r2SCAN+U predicts that Sr3ScCrO6 (R-3c) has a density-of-states mass of conduction electrons of 4.6 m0, an effective density of states in the conduction band at 300 K of 2.5e+20 cm^-3, a CB1–CB2 separation within the CBM spin channel of 0.20 eV, a m_h* of 13 m0, a m_dh* of 18 m0 and a N_v at 300 K of 1.9e+21 cm^-3.

DFT-r2SCAN predicts that TlZrTaO6 (P4_2nm) has a density-of-states mass of conduction electrons of 0.85 m0, an effective density of states in the conduction band at 300 K of 2e+19 cm^-3, an energy difference between the first and second conduction bands of 0.64 eV, a m_h* of 2.2 m0, a m_dh* of 2.1 m0 and a N_v at 300 K of 7.5e+19 cm^-3.

DFT-r2SCAN gives Bi3O2(AsO4)2 (P-1) a density-of-states mass of conduction electrons of 3.9 m0, an effective density of states in the conduction band at 300 K of 1.9e+20 cm^-3, a CB1–CB2 separation within the CBM spin channel of 0.09 eV, a m_h* of 12 m0, a m_dh* of 10 m0 and a N_v at 300 K of 8.2e+20 cm^-3.

r2SCAN+rVV10 gives C7H12Cl2O (P-1) a density-of-states mass of conduction electrons of 5.2 m0, an effective density of states in the conduction band at 300 K of 3e+20 cm^-3, an energy difference between the first and second conduction bands of 0.05 eV, a m_h* of 41 m0, a m_dh* of 20 m0 and a N_v at 300 K of 2.3e+21 cm^-3.

r2SCAN+rVV10 gives Cs2SnS4 (C2/m) a density-of-states mass of conduction electrons of 1.3 m0, an effective density of states in the conduction band at 300 K of 3.6e+19 cm^-3, an energy difference between the first and second conduction bands of 0.25 eV, a m_h* of 1.1 m0, a m_dh* of 2.4 m0 and a N_v at 300 K of 9.2e+19 cm^-3.

DFT-r2SCAN gives Na2In2B2P4O16(OH)2 (P2_1/c) a density-of-states mass of conduction electrons of 0.59 m0, an effective density of states in the conduction band at 300 K of 1.1e+19 cm^-3, an energy difference between the first and second conduction bands of 0.26 eV, a m_h* of 7.6 m0, a m_dh* of 9.4 m0 and a N_v at 300 K of 7.2e+20 cm^-3.

DFT-r2SCAN predicts that Ag3In2(PO4)3 (C2/c) has a density-of-states mass of conduction electrons of 0.40 m0, an effective density of states in the conduction band at 300 K of 6.3e+18 cm^-3, an energy difference between the first and second conduction bands of 2.13 eV, a m_h* of 14 m0, a m_dh* of 12 m0 and a N_v at 300 K of 1e+21 cm^-3.

r2SCAN+rVV10 gives LiAgHg2Br6 (R-3) a density-of-states mass of conduction electrons of 0.35 m0, an effective density of states in the conduction band at 300 K of 5.1e+18 cm^-3, an energy difference between the first and second conduction bands of 0.70 eV, a m_h* of 2.3 m0, a m_dh* of 4.9 m0 and a N_v at 300 K of 2.7e+20 cm^-3.

DFT-r2SCAN gives CaTa2O6 (Pm-3) a density-of-states mass of conduction electrons of 2.2 m0, an effective density of states in the conduction band at 300 K of 7.9e+19 cm^-3, an energy difference between the first and second conduction bands of 0.00 eV, a m_h* of 4.3 m0, a m_dh* of 8.0 m0 and a N_v at 300 K of 5.7e+20 cm^-3.

r2SCAN+rVV10 gives ordered Ba0.5Sr0.5Te (P4/mmm) a density-of-states mass of conduction electrons of 0.73 m0, an effective density of states in the conduction band at 300 K of 1.6e+19 cm^-3, an energy difference between the first and second conduction bands of 0.00 eV, a m_h* of 0.64 m0, a m_dh* of 1.5 m0 and a N_v at 300 K of 4.5e+19 cm^-3.

DFT-r2SCAN gives Bi2CuAlS5 (Cmc2_1) a density-of-states mass of conduction electrons of 2.6 m0, an effective density of states in the conduction band at 300 K of 1.1e+20 cm^-3, an energy difference between the first and second conduction bands of 0.00 eV, a m_h* of 0.99 m0, a m_dh* of 1.8 m0 and a N_v at 300 K of 6e+19 cm^-3.

DFT-r2SCAN predicts that SrSc2S4 (Cmcm) has a density-of-states mass of conduction electrons of 0.69 m0, an effective density of states in the conduction band at 300 K of 1.4e+19 cm^-3, an energy difference between the first and second conduction bands of 0.12 eV, a m_h* of 1.1 m0, a m_dh* of 1.3 m0 and a N_v at 300 K of 3.7e+19 cm^-3.